Calculated properties

Kwant, on bands from HSE06 with spin-orbit coupling predicts that SnO2 (I-42d) (remark: or less) has a peak forward tunneling current density of -6 log₁₀ of A/cm² and a tunnel current density J_tun at a reverse voltage of 0.3 V of -6 log₁₀ of A/cm².